{"compound": "MgSc₂Se₄ spinel", "method": "DFT-r2SCAN", "average longitudinal optical (LO) phonon energy [meV]": 36}
{"compound": "WAl₁₂", "space_group": "Im3̄", "system": "tungsten 4f7/2 core state", "method": "DFT-HSE06", "core-level binding energy referenced to the Fermi level [eV]": 30.02}
{"compound": "HfFe₄Zn", "space_group": "F4̄3m", "method": "DFT-r2SCAN", "interband contribution to ε2 at 3 eV": 14, "interband contribution to ε2 at 5 eV": 9.0}
{"compound": "CsTa(PO4)2", "space_group": "C2/m", "method": "DFT-HSE06", "calculated min. direct gap [eV]": 5.21, "calculated E_gap with SO coupling [eV]": 5.04, "calculated smallest same-k valence-to-conduction gap with SOC [eV]": 5.13}